Calculated properties

PuRa6O8 (Fm-3m)
functional: r2SCAN+U
distance to the convex hull: 35 meV per atom
crystallographic density Dx: 8.15 g cm⁻³

beta-cristobalite AlPO4 (F-43m)
functional: DD-RSH-CAM
theoretical Eg^dir − Eg (DD-RSH-CAM): 0.00 eV

Bi3LaSe6 (P21/m), Mg_La
functional: HSE06
transition level (−1/+1) above Ev: 0.44 eV
transition level (−1/+1) below Ec: 1.14 eV

GaSO4F (P-1)
functional: r2SCAN
upper limit of the phonon spectrum: 1269 cm-1
highest long-wavelength LO phonon frequency ωLO: 1269 cm-1
mean phonon frequency: 491 cm-1
Debye temperature from the mean phonon frequency: 941 K
widest phononic band gap: 374 cm-1
ZPE: 91.3 meV per atom

m-ZrO2, at 600 K
functional: r2SCAN
single-grain lattice thermal conductivity κl (a axis, 100 nm grain): 4.2 W/mK
κL along b in a single 100 nm grain: 5.1 W/mK
c-axis lattice thermal conductivity of a single 100 nm grain: 4.0 W/mK

SnBe2GeP4 (I-4)
functional: HSE06
theoretical band gap Eg: 1.63 eV

TaNb6Al (Pm-3)
functional: r2SCAN
avg. Bader vol. (Ta): 20.0 Å³
avg. Bader vol. (Nb): 17.7 Å³
avg. Bader vol. (Al): 16.7 Å³

ReLi2Br6 (R-3)
functional: optB86b-vdW
remark: not the ground state; doubtful: it includes the strain energy of another functional's geometry
E_form: -1.12 eV atom⁻¹

ScY5N6 (C2/m), V_N, site 8j at 0.24 0.34 0.75
functional: r2SCAN with HSE06 band edges
remark: further charges may be stable; Its formation energy is below zero at every Fermi level, so either the crystal takes up this defect in bulk, or a competing phase that would limit it isn't listed
triple donor level (+2/+3) above Ev: 0.39 eV
triple donor level (+2/+3) below Ec: 0.68 eV

Pt4Cu (I4/m), +1.6% biaxial strain in the (001) plane, other dimensions held
functional: HSE06
min. optical phonon freq. at Γ (imag. as negative): 99.74 cm-1

Si2BP (I-42d), at 600 K
functional: r2SCAN
a-axis lattice thermal conductivity: 68 W/mK
κL along b: 68 W/mK
κL along c: 69 W/mK

HgZnSe2 (I-42d)
functional: PBEsol
remark: without LO-TO splitting
top zone-centre optical mode: 218 cm-1

AuRbI2Br (C2/m)
functional: r2SCAN+rVV10 shifted to the HSE06 gap
long-wavelength limit of the optical refractive index n∞: 3.25
high-frequency dielectric constant: 10.6
long-wavelength birefringence: 1.765
birefringence value (Δn) at λ = 589 nm: 1.205
photon energy hν at the 1 per micron onset of direct absorption: 0.74 eV

CaMg3GeN4 (Cm), N vacancy, site 2a at 0.73 0 0.33
functional: HSE06
remark: further charges may be stable
triple donor level (+2/+3) above Ev: 0.04 eV
triple donor level (+2/+3) below Ec: 2.28 eV
double donor level (+1/+2) above Ev: 0.24 eV
double donor level (+1/+2) below Ec: 2.09 eV
donor level (0/+1) above Ev: 2.30 eV
donor ionization energy (0/+1): 0.02 eV

Au2Lu (I4/mmm)
functional: r2SCAN
elastic stiffness C11: 152 GPa
elastic stiffness C12: 103 GPa
elastic stiffness C13: 88.8 GPa
elastic stiffness C33: 232 GPa
elastic stiffness C44: 44.3 GPa
elastic stiffness C66: 84.4 GPa

Al2MnTeO8 (Cmmm)
functional: r2SCAN+U
linear pressure coefficient of Eg: 16.6 meV/GPa
theoretical bandgap volume deformation potential αV: -3.53 eV
theoretical derivative of the smallest direct gap with respect to ln V: -3.63 eV
volume scaling exponent of the magnetic moment: 0.43
bulk modulus under hydrostatic loading: 212 GPa